DFT results

compound	symmetry	functional	result
monoclinic bismuth manganese oxide (BiMnO3)	Cc, monoclinic	r2SCAN+U	magnitude of the Mn quadrupole coupling constant 11.2 MHz; highest Mn NQR frequency 3.12 MHz
rhombohedral silver iron oxide (AgFeO3)	R-3, rhombohedral	r2SCAN+U	magnitude of the O quadrupole coupling constant 4.20 MHz; highest O NQR frequency 1.17 MHz
monoclinic C7H4INO4	P21/c, monoclinic	r2SCAN+rVV10	magnitude of the I quadrupole coupling constant 1995 MHz; highest I NQR frequency 597 MHz
orthorhombic TiAuGa2 intermetallic	Cmcm, orthorhombic	r²SCAN	magnitude of the Ga quadrupole coupling constant 19.9 MHz; highest Ga NQR frequency 10.4 MHz
Sc6RuPd	I4/mmm	r²SCAN	magnitude of the Pd quadrupole coupling constant 45.8 MHz; highest Pd NQR frequency 13.7 MHz
tetragonal LaCuAl3 intermetallic	I4mm, tetragonal	r²SCAN	magnitude of the Cu quadrupole coupling constant 2.51 MHz; highest Cu NQR frequency 1.25 MHz
tetragonal calcium palladium copper germanide (Ca2Pd3CuGe4)	P-4m2, tetragonal	r²SCAN	magnitude of the Cu quadrupole coupling constant 5.57 MHz; highest Cu NQR frequency 2.78 MHz
rhombohedral LiSbF6	R-3, rhombohedral	r²SCAN	magnitude of the Sb quadrupole coupling constant 6.35 MHz; highest Sb NQR frequency 1.91 MHz; Vzz at the F nucleus 16.1 ×10²¹ V/m²; η of the EFG at F 0.06
orthorhombic palladium zirconium silicide (Pd2ZrSi)	Cmcm, orthorhombic	r²SCAN	magnitude of the Zr quadrupole coupling constant 15.8 MHz; highest Zr NQR frequency 4.59 MHz; Vzz at the Si nucleus -0.90 ×10²¹ V/m²; η of the EFG at Si 0.94
tetragonal BaPd2GaSn intermetallic	P4/nmm, tetragonal	r²SCAN	magnitude of the Ga quadrupole coupling constant 15.0 MHz; highest Ga NQR frequency 7.51 MHz; Vzz at the Sn nucleus 2.27 ×10²¹ V/m²; η of the EFG at Sn 0.00
LaGdZn2As2O2	P4mm	r²SCAN	magnitude of the Gd quadrupole coupling constant 572 MHz; highest Gd NQR frequency 286 MHz; Vzz at the Zn nucleus -0.82 ×10²¹ V/m²; η of the EFG at Zn 0.84; magnitude of the Zn quadrupole coupling constant 2.42 MHz; highest Zn NQR frequency 0.657 MHz
rhombohedral calcium lanthanum zinc germanide (Ca2LaZn2Ge2)	R-3m, rhombohedral	r2SCAN+rVV10	magnitude of the La quadrupole coupling constant 14.8 MHz; highest La NQR frequency 3.18 MHz; Vzz at the Zn nucleus 4.94 ×10²¹ V/m²; η of the EFG at Zn 0.00; magnitude of the Zn quadrupole coupling constant 14.6 MHz; highest Zn NQR frequency 4.37 MHz
tetragonal Y2AgIn2 intermetallic	P4/mbm, tetragonal	r²SCAN	magnitude of the In quadrupole coupling constant 270 MHz; highest In NQR frequency 44.9 MHz
ScVSn	P4/nmm	r²SCAN	magnitude of the V quadrupole coupling constant 1.29 MHz; highest V NQR frequency 0.277 MHz; Vzz at the Sn nucleus 0.02 ×10²¹ V/m²
tetragonal barium zirconium titanium oxide (Ba4Zr3TiO12)	I4mm, tetragonal	r²SCAN	magnitude of the Ti quadrupole coupling constant 0.476 MHz; highest Ti NQR frequency 0.102 MHz
orthorhombic SrAg4Ga intermetallic	Cmmm, orthorhombic	r²SCAN	magnitude of the Ga quadrupole coupling constant 8.23 MHz; highest Ga NQR frequency 4.15 MHz
monoclinic BiBa6As2P	P21/c, monoclinic	r2SCAN+rVV10	magnitude of the As quadrupole coupling constant 37.0 MHz; highest As NQR frequency 20.2 MHz; Vzz at the P nucleus 2.32 ×10²¹ V/m²; η of the EFG at P 1
ScHfZr4	Immm	r²SCAN	magnitude of the Hf quadrupole coupling constant 66.6 MHz; highest Hf NQR frequency 13.5 MHz; Vzz at the Zr nucleus -7.97 ×10²¹ V/m²; η of the EFG at Zr 0.03; magnitude of the Zr quadrupole coupling constant 33.9 MHz; highest Zr NQR frequency 10.2 MHz
tetragonal EuB2Se4	I422, tetragonal	r²SCAN	magnitude of the B quadrupole coupling constant 0.150 MHz; highest B NQR frequency 0.078 MHz; Vzz at the Se nucleus -25.5 ×10²¹ V/m²; η of the EFG at Se 0.69
rhombohedral sodium indium plutonium selenide (Na3InPu3Se8)	R-3m, rhombohedral	r2SCAN+rVV10	magnitude of the In quadrupole coupling constant 12.7 MHz; highest In NQR frequency 2.11 MHz
MgCo2B2	Fddd	r²SCAN	magnitude of the Co quadrupole coupling constant 42.3 MHz; highest Co NQR frequency 8.98 MHz; Vzz at the B nucleus 1.56 ×10²¹ V/m²; η of the EFG at B 0.81; magnitude of the B quadrupole coupling constant 1.53 MHz; highest B NQR frequency 0.843 MHz
tetragonal scandium rhodium aluminum boride (Sc2Rh5AlB2)	P4/mbm, tetragonal	r²SCAN	magnitude of the Al quadrupole coupling constant 4.82 MHz; highest Al NQR frequency 1.45 MHz; Vzz at the B nucleus -0.27 ×10²¹ V/m²; η of the EFG at B 0.78; magnitude of the B quadrupole coupling constant 0.266 MHz; highest B NQR frequency 0.146 MHz
orthorhombic Na2GeO3	Cmc21, orthorhombic	r²SCAN	magnitude of the Ge quadrupole coupling constant 56.7 MHz; highest Ge NQR frequency 8.95 MHz
tetragonal CaAu2Ga2 intermetallic	I4/mmm, tetragonal	r²SCAN	magnitude of the Ga quadrupole coupling constant 11.1 MHz; highest Ga NQR frequency 5.55 MHz